Formula  Space group  experimental value  Functional  Result
BeCdSSe  Pmm2  -  PET-OMAD-S (machine-learned potential)  lowest optical phonon at the zone centre (negative if imaginary) 82.68 cm⁻¹; mean linear thermal expansion coefficient at 300 K 6.170 10⁻⁶/K; mean Grüneisen parameter at 300 K 0.702; heat capacity at constant pressure at 300 K 87.52 J/(mol K); entropy at 298.15 K 117.08 J/(mol K)
SnCoGe  F-43m  -  PET-OMAD-S (machine-learned potential)  lowest optical phonon at the zone centre (negative if imaginary) 161.0 cm⁻¹; mean linear thermal expansion coefficient at 300 K 14.29 10⁻⁶/K; mean Grüneisen parameter at 300 K 2.108; heat capacity at constant pressure at 300 K 73.05 J/(mol K); entropy at 298.15 K 104.43 J/(mol K)
Pd₂CuIn  P4/mmm  -  PBEsol  lowest optical phonon at the zone centre (negative if imaginary) 114.0 cm⁻¹; mean linear thermal expansion coefficient at 300 K 12.67 10⁻⁶/K; mean Grüneisen parameter at 300 K 2.308; heat capacity at constant pressure at 300 K 99.04 J/(mol K); entropy at 298.15 K 147.84 J/(mol K)
HfZrO4  Pmn21  -  r²SCAN  lowest optical phonon at the zone centre (negative if imaginary) 89.36 cm⁻¹; mean linear thermal expansion coefficient at 300 K 8.305 10⁻⁶/K; mean Grüneisen parameter at 300 K 1.985; heat capacity at constant pressure at 300 K 112.44 J/(mol K); entropy at 298.15 K 104.76 J/(mol K)
Y₆Al₂C  Fm-3m  -  PBEsol  lowest optical phonon at the zone centre (negative if imaginary) 46.02 cm⁻¹; mean linear thermal expansion coefficient at 300 K 9.290 10⁻⁶/K; mean Grüneisen parameter at 300 K 1.094; heat capacity at constant pressure at 300 K 214.20 J/(mol K); entropy at 298.15 K 309.42 J/(mol K)
RhPt₃  Pmmm  -  r²SCAN  lowest optical phonon at the zone centre (negative if imaginary) 78.01 cm⁻¹; mean linear thermal expansion coefficient at 300 K 8.832 10⁻⁶/K; mean Grüneisen parameter at 300 K 2.605; heat capacity at constant pressure at 300 K 102.96 J/(mol K); entropy at 298.15 K 157.32 J/(mol K)
BSi₂Bi  I-42d  -  r²SCAN  lowest optical phonon at the zone centre (negative if imaginary) 85.35 cm⁻¹; mean linear thermal expansion coefficient at 300 K 4.464 10⁻⁶/K; mean Grüneisen parameter at 300 K 0.691; heat capacity at constant pressure at 300 K 80.24 J/(mol K); entropy at 298.15 K 93.60 J/(mol K)
ordered Mg₀.₇₅Cd₀.₂₅O  Pmmm  -  PET-OMAD-S (machine-learned potential)  lowest optical phonon at the zone centre (negative if imaginary) 107.5 cm⁻¹; mean linear thermal expansion coefficient at 300 K 11.57 10⁻⁶/K; mean Grüneisen parameter at 300 K 1.655; heat capacity at constant pressure at 300 K 41.06 J/(mol K); entropy at 298.15 K 37.96 J/(mol K)
ordered Sc₀.₆In₀.₄N  Immm  -  PET-OMAD-S (machine-learned potential)  lowest optical phonon at the zone centre (negative if imaginary) 111.0 cm⁻¹; mean linear thermal expansion coefficient at 300 K 10.09 10⁻⁶/K; mean Grüneisen parameter at 300 K 2.018; heat capacity at constant pressure at 300 K 40.72 J/(mol K); entropy at 298.15 K 39.22 J/(mol K)
Bf-TiB  -  TiB (Pnma): linear thermal expansion coefficient = 8.6 10⁻⁶/K, standard entropy = 30 J/(mol K) (298 K)  PET-OMAD-S (machine-learned potential)  lowest optical phonon at the zone centre (negative if imaginary) 290.1 cm⁻¹; mean linear thermal expansion coefficient at 300 K 6.641 10⁻⁶/K; mean Grüneisen parameter at 300 K 1.298; heat capacity at constant pressure at 300 K 35.94 J/(mol K); entropy at 298.15 K 28.12 J/(mol K)
SnSi7  Cmm2  -  PBEsol  lowest optical phonon at the zone centre (negative if imaginary) 75.15 cm⁻¹; mean linear thermal expansion coefficient at 300 K 2.135 10⁻⁶/K; mean Grüneisen parameter at 300 K 0.325; heat capacity at constant pressure at 300 K 166.40 J/(mol K); entropy at 298.15 K 187.20 J/(mol K)
cubic perovskite BaNbO₃  Pm-3m  -  PET-OMAD-S (machine-learned potential)  lowest optical phonon at the zone centre (negative if imaginary) 130.8 cm⁻¹; mean linear thermal expansion coefficient at 300 K 6.987 10⁻⁶/K; mean Grüneisen parameter at 300 K 1.489; heat capacity at constant pressure at 300 K 103.40 J/(mol K); entropy at 298.15 K 111.75 J/(mol K)
GaAlAsN  P3m1  -  PBEsol  lowest optical phonon at the zone centre (negative if imaginary) 83.53 cm⁻¹; mean linear thermal expansion coefficient at 300 K 7.720 10⁻⁶/K; thermal expansion coefficient across the c axis at 300 K 9.925 10⁻⁶/K; thermal expansion coefficient along the c axis at 300 K 3.311 10⁻⁶/K; mean Grüneisen parameter at 300 K 1.034; heat capacity at constant pressure at 300 K 84.88 J/(mol K)
RuSbAs  P2₁/c  -  PET-OMAD-S (machine-learned potential)  lowest optical phonon at the zone centre (negative if imaginary) 66.86 cm⁻¹; mean linear thermal expansion coefficient at 300 K 9.065 10⁻⁶/K; mean Grüneisen parameter at 300 K 1.517; heat capacity at constant pressure at 300 K 71.67 J/(mol K); entropy at 298.15 K 101.31 J/(mol K)
YSc₂In₂N₅  C2/m  -  PBEsol  lowest optical phonon at the zone centre (negative if imaginary) 114.6 cm⁻¹; mean linear thermal expansion coefficient at 300 K 9.495 10⁻⁶/K; mean Grüneisen parameter at 300 K 1.939; heat capacity at constant pressure at 300 K 206.2 J/(mol K); entropy at 298.15 K 208.3 J/(mol K)
LaTaO₄  P2/c  LaTaO4 (layered perovskite): linear thermal expansion coefficient = 5.33 10⁻⁶/K (dilatometry)  r²SCAN  lowest optical phonon at the zone centre (negative if imaginary) 104.1 cm⁻¹; mean linear thermal expansion coefficient at 300 K 7.115 10⁻⁶/K; mean Grüneisen parameter at 300 K 1.299; heat capacity at constant pressure at 300 K 117.54 J/(mol K); entropy at 298.15 K 125.58 J/(mol K)